Calculations on the 3C-SiC (001)–Cr3Ga interface with DFT (r2SCAN) yield an interfacial energy per unit area (γ_int) of 2.48 J m⁻². With DFT (r2SCAN), we obtain for YGa6 on SiGe(001) an interfacial energy per unit area (γ_int) of 0.37 J m⁻². With DFT (r2SCAN), we obtain for the O-terminated diamond (001)–ScPd2Ga interface an interfacial energy per unit area (γ_int) of -2.67 J m⁻². With DFT (r2SCAN), we obtain for Pd3Pb on GaN(0001) an interfacial energy per unit area (γ_int) of 0.93 J m⁻².